r2SCAN gives rhombohedral Ni₃Pt₃Fe (R3m) a formation energy of -0.1 eV per atom.
r²SCAN+rVV10 gives AuNbSbTe4 (Amm2) a formation energy of -0.2 eV per atom.
r²SCAN+rVV10 gives orthorhombic TaCu₂CsS₄ (Ama2) a formation energy of -1.0 eV per atom.
r²SCAN+rVV10 predicts that orthorhombic La₇SbSe₅ (Cmcm) has a formation energy of -2.0 eV per atom.
r²SCAN+rVV10 predicts that orthorhombic CoRb₂Te₂ (Ibam) has a formation energy of -0.8 eV per atom.
MS2 gives C15 Pt₂Ho a formation energy of -1.1 eV per atom.
PBEsol predicts that orthorhombic ZrPtCoSi₂ (F222) has a formation energy of -0.9 eV per atom.
r²SCAN+rVV10 gives RbTlSnCl6 (P-31c) a formation energy of -1.5 eV per atom.
r2SCAN predicts that monoclinic InRb₂CsBr₄ (P2/m) has a formation energy of -1.8 eV per atom.
r2SCAN predicts that LiZrPd6 (P4/mmm) has a formation energy of -0.6 eV per atom.
RPA@r²SCAN predicts that hexagonal Rh₃CaGe₂ (P6/mmm) has a formation energy of -0.7 eV per atom.
LDA predicts that tetragonal PbSnHg₂As₄ (I4̄2m) has a formation energy of 0.1 eV per atom.
TPSS gives monoclinic AgPd₂S₄ (P2/m) (remark: doubtful: it includes the strain energy of another functional's geometry) a formation energy of -0.1 eV per atom.
r2SCAN gives tetragonal Ni₁₂VSb₃ (P4/mmm) a formation energy of -0.1 eV per atom.
r²SCAN+rVV10 gives tetragonal CuRbPS₄ (I4/mcm) a formation energy of -0.6 eV per atom.
r2SCAN predicts that tetragonal Pd₆CrTe (P4/mmm) has a formation energy of -0.2 eV per atom.
r²SCAN+rVV10 predicts that tetragonal SnRb₂Te₅ (I4/mcm) has a formation energy of -0.7 eV per atom.
r²SCAN+U predicts that Cs2TlMo3F12 (C2/m) has a formation energy of -2.8 eV per atom.
r²SCAN+U predicts that tetragonal BaNdCuO₅B (P4bm) has a formation energy of -2.8 eV per atom.
r2SCAN gives Y4Pd3Pb4 (R3) a formation energy of -0.5 eV per atom.
r2SCAN gives paraelectric Sn₂P₂S₆ a formation energy of -0.4 eV per atom.
HSEsol predicts that monoclinic Pb₂NbO₈Se₂Cl (P2₁) has a formation energy of -1.5 eV per atom.
r2SCAN predicts that TbCu4In (F-43m) has a formation energy of -0.3 eV per atom.
HSE06 predicts that trigonal NiCs₂TeO₆ (P3̄m1) has a formation energy of -1.2 eV per atom.